SmZrF7 (space group P21/c), at T = 300 K / r2SCAN meta-GGA / frequency below which heat is carried (50%): 38 cm-1 / frequency below which heat is carried (90%): 115 cm-1
Y4Ru3Pt (space group P4/mmm) / r2SCAN meta-GGA / states at the Fermi level per eV per atom of its element (Y 4d): 0.32 / states at the Fermi level per eV per atom of its element (Ru 4d): 0.49 / states at the Fermi level per eV per atom of its element (Pt 5d): 0.25
BaCa2Mg (space group P4mm) / r2SCAN meta-GGA / volume: 42.5 Å³ per atom
NbW2Mo (space group Fm-3m) / r2SCAN meta-GGA / formation energy: -0.04 eV per atom
Sr3Bi2Te2S4 (space group R-3m) / r²SCAN+rVV10 / hydrostatic bulk modulus: 36.5 GPa
Cr7Se8 (space group C2/m) / r2SCAN meta-GGA / mean Bader charge (Cr): 1.14 e / mean Bader charge (Se): -1.00 e
InGaTe2, neutral Te-on-Ga antisite in a sheet, 36-atom cell / DFT-LDA / calculated gap between filled and empty levels: 0.000 eV
Li2GaBTe4 (space group I-4) / MACE-MPA-0 (machine-learned potential) / lowest optical phonon at the zone centre (negative if imaginary): 51.95 cm⁻¹